Simulation summary

crystal  symmetry  theory  result
Ba3Fe2O5  Immm  CHGNet 0.3.0 (machine-learned potential)  conventional cell volume (20 atoms) 352.2 Å³; volume per atom 17.61 Å³
IrAgCs2Cl6  No. 225  PBEsol  cell volume 1015 Å³; number of atoms in the cell 40
CaZrPt2Sn  I-4m2  PET-OMat-S (machine-learned potential)  cell volume 225.6 Å³; number of atoms in the cell 10
HgZn3Ti4  No. 139  MACE-MPA-0 (machine-learned potential)  unit cell volume 261.9 Å³; number of atoms in the cell 16